V2TiWS8 in #25 was studied in r2SCAN+D3(BJ) (remark: another spin order may be lower), where its net magnetic moment equals 1.75 μB per formula unit.